Q: What does r2SCAN give for ordered Hf0.25Zr0.75Al2 (P3m1)?
A: The density of states at the Fermi energy including spin-orbit interaction is 0.29 per eV per atom and the binding energy per atom relative to free atoms (SOC included) is 4.88 eV per atom.